{"compound": "MoAsP", "space_group": "P1", "method": "HSE06", "density of electronic states g(E) within roughly 0.4 eV on either side of the Fermi level [states/eV per atom]": 0.129}
{"compound": "Zr5In3", "space_group": "Fmmm", "method": "r2SCAN", "mean atoms-in-molecules (AIM) basin volume for Zr [Å³]": 19.7, "mean atoms-in-molecules (AIM) basin volume for In [Å³]": 26.8}
{"compound": "CrMoN2", "space_group": "P4/mmm", "system": "P = 3 GPa", "method": "r2SCAN", "remark": "doubtful", "calculated Eg [eV]": 0.0}
{"compound": "C5H6N2NiO6", "space_group": "P-1", "method": "r²SCAN+U+rVV10", "45 component of the elastic stiffness tensor in Voigt notation [GPa]": 10.1, "46 component of the elastic stiffness tensor in Voigt notation [GPa]": -3.4, "56 component of the elastic stiffness tensor in Voigt notation [GPa]": -7.6}
{"compound": "UCoAl", "space_group": "P-62m", "method": "r2SCAN", "imaginary part of the dielectric constant due to interband transitions at 0.5 eV": 58, "imaginary part of the dielectric constant due to interband transitions at 0.75 eV": 42, "imaginary part of the dielectric constant due to interband transitions at 1 eV": 34, "imaginary part of the dielectric constant due to interband transitions at 1.25 eV": 41, "imaginary part of the dielectric constant due to interband transitions at 1.5 eV": 35, "imaginary part of the dielectric constant due to interband transitions at 2 eV": 29}
{"compound": "CsLaSnBr6", "space_group": "P312", "method": "r²SCAN+rVV10", "Br quadrupolar coupling constant CQ (absolute value) [MHz]": 68.8, "highest zero-field quadrupole resonance frequency of the Br nuclei [MHz]": 38.0}
{"compound": "YSc2In3N6", "space_group": "P-3m1", "method": "PET-OMat-S (machine-learned potential)", "lowest zone-centre optic mode frequency (negative when imaginary) [cm^-1]": 66.43, "average lattice thermal conductivity at 300 K [W/mK]": 5.565, "lattice thermal conductivity κ⊥ (normal to c) at 300 K [W/mK]": 5.777, "κph ∥ c at 300 K [W/mK]": 5.141, "isotopically pure lattice thermal conductivity κ_pure at 300 K, averaged over x, y and z [W/mK]": 5.567}
{"compound": "HgCd2S3", "space_group": "Cmc2_1", "method": "HSE06", "high-frequency relative permittivity": 5.76, "index of refraction (n)": 2.40, "birefringence": 0.021, "sub-bandgap reflectance": 0.170, "clamped-ion polarisability [Å³ per formula unit]": 22.2}